DFT-r2SCAN gives Na2MnI5Br (I4mm, #107) a density ρ of 3.841 g/cm^3, an average nearest-neighbor distance ⟨d_NN⟩ of 2.777 Å, a lattice parameter a of 7.967 Å, a lattice constant c of 11.11 Å and a mean Na-site bond distance (CN = 12) of 3.981 Å.

DFT-PBEsol predicts that copper gallium antimonide (Cu6GaSb) (Pmm2, #25) (at a pressure of 10 GPa) has a V/N of 12.3 A^3/atom.

r²SCAN+U and HSE06 gives Zn2MnSbO6 (P1, #1) a maximum thickness-shear electromechanical coupling coefficient k² of 2.9 %, a max. e31,f (clamped film) of 0.88 C/m2 and a maximum piezoelectric energy-harvesting figure of merit (FOM) of 4.7 GPa.

DFT-r2SCAN predicts that ordered Ge0.5Sn0.5S0.5Se0.5 (Cm, #8) (remark: doubtful: it includes the strain energy of another functional's geometry) has a formation energy per atom of -0.31 eV/atom.

DFT-r2SCAN predicts that SrRuPF (P4/nmm, #129) has an EFG tensor eigenvalue V_zz for Sr of -2.38 ×10²¹ V/m², a η_Q(Sr) of 0.00, an unsigned quadrupole coupling constant (QCC) of Sr of 17.5 MHz, a highest Sr NQR frequency of 2.92 MHz, an EFG tensor eigenvalue V_zz for Ru of 5.17 ×10²¹ V/m² and a η_Q(Ru) of 0.00.

r²SCAN+D3(BJ) predicts that V3SSe5 (Cm, #8) has a mean V-site bond distance (CN = 6) of 2.466 Å.

v2-sregTM gives the U-Ru-Ga compound URuGa5 (P4/mmm, #123) (shear strain of +2.4% between the [110] and [001] directions) (remark: not the ground state; doubtful: the run may have ended in a false, metastable or unconverged electronic or spin state) a net spin moment of 0.26 μB/atom.

DFT-r2SCAN predicts that zirconium niobium nickel germanide (ZrNbNi2Ge4) (P4mm, #99) has a mean imaginary part of the interband dielectric function from 800 to 2500 nm of 39.

r²SCAN with spin–orbit coupling gives strontium zinc ruthenium oxide (Sr3ZnRu2O9) (P-3m1, #164) a magneto-crystalline anisotropy energy density K_MCA of 0.24 MJ/m³ and a MCA energy of 0.14 meV per magnetic atom.

DFT-r2SCAN gives the Zr-Pd-Au compound Zr2Pd3Au2 (C2/m, #12) a Zr 4d partial density of states at the Fermi level per eV per Zr atom of 0.62, a Pd 4d partial density of states at the Fermi level per eV per Pd atom of 0.12 and an Au 5d partial density of states at the Fermi level per eV per Au atom of 0.068.

DFT-r2SCAN gives Fe2IrAl3 (P4/mmm) a net spin moment of 0.00 μB/atom.

r²SCAN+rVV10 predicts that C9H6Cu3O9 (P21/m, #11) has a C11 of 39.2 GPa, a C12 of 18.6 GPa, a C13 of 43.3 GPa, a C22 of 148 GPa, a C23 of 15.7 GPa and a C33 of 132 GPa.

r²SCAN+D3(BJ)+SOC gives the (0001) surface of magnesium yttrium arsenide (Mg2YAs2) (P-3m1, #164) (t_film = 13.7 Å) a WF of 2.09 eV.

DFT-r2SCAN predicts that potassium strontium ruthenium oxide (K3Sr2RuO6) (C2/m, #12) has an energy above the convex hull of 0.0 meV per atom, an E_coh of 4.45 eV/atom and a density ρ of 4.22 g/cm^3.

DFT-HSE06 gives Cu3(TeO3)2Br2 (C2/m, #12) a size of the largest magnetic moment inside any copper atomic sphere of 0.73 μ_B.

DFT-HSE06 gives a neutral Mn vacancy defect in a sheet of manganese tin sulfide (MnSnS4) (vs. pure elements, 36 atoms/cell) a defect formation energy of 6.36 eV.

HISS gives manganese cadmium germanide (Mn3CdGe2) (P6/mmm, #191) a net spin moment of 1.94 μB/atom.

HSE06 with spin–orbit coupling gives Ca4BiNTe (Cmcm, #63) a thermoelectric power of the undoped crystal at 600 K with density-of-states scattering of 108 uV/K and a thermoelectric power of the undoped crystal at 900 K with density-of-states scattering of 14 uV/K.

DFT-r2SCAN predicts that mercury molybdenum oxide (Hg2Mo2O7) (P-1, #2) (for T = 600 K) has a median group velocity of heat-carrying phonons along the direction of lowest thermal conductivity of 1.1 km/s and a median lifetime of the phonons responsible for heat conduction along the hardest heat-flow direction of 3.7 ps.

PET-OMat-S (machine-learned potential) gives the Nb-Ru-Ni-Al compound NbRuNiAl (F-43m, #216) a wavenumber of the lowest-lying optical phonon at the Brillouin zone centre (negative if imaginary) of 133.8 cm⁻¹.

DFT-r2SCAN gives ordered ScTe0.5Se0.5 (R3m, #160) a rigidity modulus of 46.7 GPa, an E-modulus of 117 GPa, a Poisson's ratio of 0.25, a density ρ of 5.43 g/cm^3, a bulk modulus −V(∂P/∂V) of 77.8 GPa and a universal anisotropy index (5G_V/G_R + K_V/K_R − 6) of 0.31.

DFT-r2SCAN predicts that potassium ruthenium hydride (K4RuH6) (R-3c, #167) has an electron effective mass in the ab plane of 0.63 mₑ and an electron effective mass along the c axis of 0.47 mₑ.

DFT-r2SCAN predicts that the Nb-Fe-Cu compound Nb3FeCu (Fmmm, #69) has a formation energy per atom of 0.24 eV/atom.

DFT-r2SCAN predicts that ZrW2 on top of GaAs(100) has a specific interfacial energy of 0.28 J m⁻².

DFT-r2SCAN gives SrIrTeO6 (P312, #149) an EFG tensor eigenvalue V_zz for Sr of -5.25 ×10²¹ V/m², a η_Q(Sr) of 0.20, an unsigned quadrupole coupling constant (QCC) of Sr of 38.7 MHz, a highest Sr NQR frequency of 6.43 MHz, an EFG tensor eigenvalue V_zz for Te of 9.82 ×10²¹ V/m² and a η_Q(Te) of 0.08.

DFT-r2SCAN gives Th2Zn17-type Y2Co17 an EFG tensor eigenvalue V_zz for Y of 3.87 ×10²¹ V/m² and a η_Q(Y) of 0.00.

r²SCAN+rVV10 gives NpBr2Cl3 (Imm2, #44) an EFG tensor eigenvalue V_zz for Br of 14.8 ×10²¹ V/m², a η_Q(Br) of 0.45, an unsigned quadrupole coupling constant (QCC) of Br of 111 MHz and a highest Br NQR frequency of 57.1 MHz.

optB88-vdW predicts that δ-hafnium nitride has a density of states within about 0.4 eV of the Fermi energy of 0.303 states/eV per atom and a highest Γ-point phonon frequency of the simulation cell of 494.6 cm⁻¹.

DFT-PBEsol gives the (110) surface of platinum germanide (Pt5Ge2) (C2/c, #15) (t_film = 9.9 Å) a calculated band gap of 0.00 eV.

DFT-r2SCAN gives sodium iron chloride (Na3Fe2Cl8) (C2/m, #12) a Weiss temperature of 4.8 K.

DFT-r2SCAN gives W3Mo8 (C2/m) a DOS at E_F with SOC of 0.50 per eV per atom.

r²SCAN+rVV10 predicts that RbErGeBr6 (P312, #149) has a m_e* of 1.30 mₑ.